orthorhombic Gd2YTaO7 (space group Cmcm) | DFT-r2SCAN | ΔE_hull 17 meV per atom | cohesive energy per atom 7.28 eV per atom | density ρ 7.77 g/cc | formation energy with SOC -3.642 eV per atom
BaSrCuGe2Si (space group Fmmm) | DFT-r2SCAN | unsigned quadrupole coupling constant (QCC) of Sr 6.16 MHz | highest nuclear quadrupole resonance frequency of strontium 0.976 MHz | zz component of the Cu electric-field-gradient tensor in its principal axis system 6.21 ×10²¹ V/m² | copper electric field gradient (EFG) asymmetry parameter 0.23 | unsigned quadrupole coupling constant (QCC) of Cu 33.0 MHz | highest nuclear quadrupole resonance frequency of copper 16.7 MHz